[r2SCAN meta-GGA] Mg8RhPd2 in Immm: energy above hull (E_hull) = 23 meV atom⁻¹, cohesive energy per atom = 2.88 eV per atom, Fermi-level density of states = 0.38 per eV per atom, unrenormalized Sommerfeld coefficient γ_0 = 9.8 mJ/(mol K²), ρ = 4.24 g cm⁻³
[r2SCAN meta-GGA] Ca2Pt4ZnSb3 in P-4m2: energy above hull (E_hull) = 77 meV atom⁻¹, cohesive energy per atom = 4.40 eV per atom, Fermi-level density of states = 0.42 per eV per atom, unrenormalized Sommerfeld coefficient γ_0 = 9.8 mJ/(mol K²), ρ = 9.97 g cm⁻³, formation energy with SOC = -0.769 eV per atom
[r2SCAN meta-GGA] YSc2ZnN in P4/mmm: energy above hull (E_hull) = 57 meV atom⁻¹, cohesive energy per atom = 4.70 eV per atom, Fermi-level density of states = 0.56 per eV per atom, unrenormalized Sommerfeld coefficient γ_0 = 6.55 mJ/(mol K²), ρ = 4.64 g cm⁻³
[r2SCAN meta-GGA] MgIn2Sn6 in C2/m: energy above hull (E_hull) = 68 meV atom⁻¹, cohesive energy per atom = 2.87 eV per atom, Fermi-level density of states = 0.04 per eV per atom, unrenormalized Sommerfeld coefficient γ_0 = 0.90 mJ/(mol K²), ρ = 5.37 g cm⁻³, formation energy with SOC = 0.023 eV per atom
[r2SCAN+rVV10] SrGeBi in Cmcm: energy above hull (E_hull) = 144 meV atom⁻¹, cohesive energy per atom = 3.39 eV per atom, Fermi-level density of states = 0.39 per eV per atom, unrenormalized Sommerfeld coefficient γ_0 = 2.76 mJ/(mol K²), ρ = 6.88 g cm⁻³, formation energy with SOC = -0.540 eV per atom
[r2SCAN meta-GGA] NbMoCo6 in P-6m2: energy above hull (E_hull) = 87 meV atom⁻¹, cohesive energy per atom = 5.00 eV per atom, Fermi-level density of states = 0.38 per eV per atom, unrenormalized Sommerfeld coefficient γ_0 = 7.12 mJ/(mol K²), ρ = 9.77 g cm⁻³
[r2SCAN meta-GGA] Ca2Y in Cmcm: energy above hull (E_hull) = 65 meV atom⁻¹, cohesive energy per atom = 2.70 eV per atom, Fermi-level density of states = 0.99 per eV per atom, unrenormalized Sommerfeld coefficient γ_0 = 6.99 mJ/(mol K²), ρ = 2.41 g cm⁻³
[r2SCAN meta-GGA] Y3Pt4 in R-3: energy above hull (E_hull) = 0.0 meV atom⁻¹, cohesive energy per atom = 6.31 eV per atom, Fermi-level density of states = 0.35 per eV per atom, unrenormalized Sommerfeld coefficient γ_0 = 5.74 mJ/(mol K²), ρ = 12.11 g cm⁻³, formation energy with SOC = -1.244 eV per atom
[r2SCAN+U] BaNbV2O8 in P-3m1: energy above hull (E_hull) = 64 meV atom⁻¹, Fermi-level density of states = 0.15 per eV per atom, unrenormalized Sommerfeld coefficient γ_0 = 4.3 mJ/(mol K²), ρ = 3.93 g cm⁻³
[r2SCAN meta-GGA] Ca3Si in Pnma: energy above hull (E_hull) = 73 meV atom⁻¹, cohesive energy per atom = 3.06 eV per atom, Fermi-level density of states = 0.23 per eV per atom, unrenormalized Sommerfeld coefficient γ_0 = 2.20 mJ/(mol K²), ρ = 1.94 g cm⁻³
[r2SCAN+rVV10] Ca4InSnP2 in Amm2: energy above hull (E_hull) = 142 meV atom⁻¹, cohesive energy per atom = 3.68 eV per atom, Fermi-level density of states = 0.26 per eV per atom, unrenormalized Sommerfeld coefficient γ_0 = 4.96 mJ/(mol K²), ρ = 3.35 g cm⁻³, formation energy with SOC = -0.927 eV per atom
[r2SCAN meta-GGA] BaSrIn in Pnma: energy above hull (E_hull) = 21 meV atom⁻¹, cohesive energy per atom = 2.49 eV per atom, Fermi-level density of states = 1.29 per eV per atom, unrenormalized Sommerfeld coefficient γ_0 = 9.09 mJ/(mol K²), ρ = 4.47 g cm⁻³